According to GGA-PBEsol, half-Heusler PbAuY has a cell volume V of 305.0 Å³ and a number of formula units Z of 4.
According to GGA-PBEsol, Pt2Mn (space group Pnma) has a unit cell volume (12 atoms) of 171.6 Å³.